PbHf24Si7O64 [P-42m, #111]; r2SCAN; volume of the conventional unit cell (96 atoms): 1023 Å³; volume per atom: 10.66 Å³